When BaSiN2 (Cmce) is calculated with r²SCAN, the total magnetic moment per formula unit is 0.00 μB.

When MnRu (P4/mmm) is calculated with GGA-PBEsol, the total magnetic moment per formula unit is 0.00 μB.

We ran r2SCAN+rVV10 on Mn2SeS (I-42d) and found that its total magnetic moment per formula unit is 0.00 μB.

When SnBaSb2S6 (Pmn21) is calculated with r²SCAN, the total magnetic moment per formula unit is 0.00 μB.

When Th2SbTe4 (P42/nmc) is calculated with r2SCAN+rVV10, the total magnetic moment per formula unit is 0.00 μB.

We ran r²SCAN on Pb2SiO4 (R3) and found that its total magnetic moment per formula unit is 0.00 μB.

We ran GGA-PBE on Lu3Fe3Ga8 (Immm) (remark: another spin order may be lower) and found that its total magnetic moment per formula unit is 5.96 μB.

We ran r²SCAN on Heusler Ru2TaAl (Fm-3m) and found that its total magnetic moment per formula unit is 0.00 μB.

When SrCu2O3 (I41/amd) is calculated with r2SCAN+rVV10, the total magnetic moment per formula unit is 0.00 μB.

We ran GGA-PBE on K2Fe12P7 (P-6) (remark: another spin order may be lower) and found that its total magnetic moment per formula unit is 10.79 μB.

We ran r2SCAN+U on TcTi2O6 (P-31m) and found that its total magnetic moment per formula unit is 0.00 μB.

When Cr9Cd3S16 (Cmc21) is calculated with r²SCAN, the total magnetic moment per formula unit is 0.00 μB.

When NbCrO3 (R-3c) is calculated with r²SCAN (remark: another spin order may be lower), the total magnetic moment per formula unit is 5.00 μB.

We ran r2SCAN+rVV10 on KNi2As2 (I4/mmm) and found that its total magnetic moment per formula unit is 0.00 μB.

When IrCaF6 (R-3) is calculated with r²SCAN (remark: the magnetic order is undecided), the total magnetic moment per formula unit is 1.00 μB.

When WScO5 (C2/c) is calculated with r2SCAN+U (remark: the magnetic order is undecided), the total magnetic moment per formula unit is 1.00 μB.

We ran r2SCAN+rVV10 on SrMoF6 (R-3m) (remark: another spin order may be lower) and found that its total magnetic moment per formula unit is 2.0 μB.

When FeCo6Ni3 (P4/mmm) is calculated with r²SCAN, the total magnetic moment per formula unit is 15.88 μB.

When TaBiRa2O6 (R32) is calculated with HSE, the total magnetic moment per formula unit is 0.00 μB.

We ran r²SCAN on V3LiRb2F12 (R-3m) (remark: another spin order may be lower) and found that its total magnetic moment per formula unit is 5.99 μB.

We ran GGA-PBE on IrUY4 (P4/mcc) and found that its total magnetic moment per formula unit is 0.00 μB.

When CuZrSb2 (Pmmn) is calculated with r²SCAN, the total magnetic moment per formula unit is 0.00 μB.

When Ga6Ni5 (Immm) is calculated with r²SCAN, the total magnetic moment per formula unit is 0.00 μB.

We ran r2SCAN+rVV10 on VCu3S3 (P-1) and found that its total magnetic moment per formula unit is 0.00 μB.

When CdI2-type NiTe2 is calculated with PBE+U, the total magnetic moment per formula unit is 0.88 μB.

We ran BEEF-vdW on TiMnCo6 (P4/mmm) (remark: doubtful; another spin order may be lower) and found that its total magnetic moment per formula unit is 9.81 μB.

When La2Al3Th2Si3O5 (R-3m) is calculated with r²SCAN, the total magnetic moment per formula unit is 0.00 μB.

When Ag8In8Te7Se8Br (C2) is calculated with HSEsol, the total magnetic moment per formula unit is 0.00 μB.

When V6NiGe (Pm-3) is calculated with GGA-PBEsol, the total magnetic moment per formula unit is 1.66 μB.

When CrMg3S4 (I4/mcm) is calculated with r2SCANh, the total magnetic moment per formula unit is 4.0 μB.

When FeAgP2O7 (P21/c) is calculated with r2SCAN+U, the total magnetic moment per formula unit is 0.00 μB.

When PtCoFe2 (R3m) is calculated with DFT-LDA (remark: another spin order may be lower), the total magnetic moment per formula unit is 7.25 μB.